Computed values

Mg₂BeO₃ (No. 36) by DFT (r2SCAN) => volume 9.8 Å³ per atom
CrB-type ScSi (No. 63) by DFT (PBEsol) => volume 17.6 Å³ per atom
Ti2PtS2Se4 (P3m1) by rVV10 => bulk modulus 42 GPa
Ta₃NbAsBi₃ (No. 8) by DFT (LDA) (remark: doubtful: it includes the strain energy of another functional's geometry) => formation energy 0.17 eV per atom
SrMgB2O5 (P21/c) by DFT (r2SCAN) => highest phonon frequency 1484 cm-1, highest longitudinal phonon frequency at gamma 1484 cm-1, mean phonon frequency 536 cm-1, Debye temperature of the mean phonon frequency 1028 K, widest phonon gap 152 cm-1, zero point energy 99.7 meV/atom
Sr₂N₂S (No. 15) by DFT (r2SCAN) => energy above hull 40 meV/atom, cohesive energy 4.56 eV/atom, density 3.79 g/cm³
Sc₂HfIr₃Ge₃ (No. 38) by DFT (r2SCAN) => states at the Fermi level 0.37 per eV per atom
Ba₆SeSTe₄ (No. 12) by PET-MAD-S 1.6 (machine-learned potential) (remark: without LO-TO splitting) => highest zone-center phonon 173 cm⁻¹
LuTa₃O₉ (No. 11), p-type conduction by r2SCAN + spin-orbit coupling => Seebeck coefficient at 600 K (doping 1e+18 per cm³) 812 μV/K, Seebeck coefficient at 600 K (doping 1e+19 per cm³) 613 μV/K, Seebeck coefficient at 600 K (doping 1e+20 per cm³) 415 μV/K, Seebeck coefficient at 600 K (doping 1e+21 per cm³) 219 μV/K
Ti₅Cu₃Co₂ (No. 156) by hybrid DFT (HSE06) => calculated band gap 0.00 eV
TiOF (No. 31) by DFT (r2SCAN) => density 3.96 g/cm³, energy above competing phases 32 meV/atom, cohesive energy 6.14 eV/atom; vs measured: TiOF (rutile, P42/mnm): density 4.22 g/cm³ (X-ray density, X-ray cell)
TaMo₃Se₇Te (No. 156), at p = 4.5 GPa by DFT (LDA) => density of states within about 0.4 eV of the Fermi level 0.237 states/eV per atom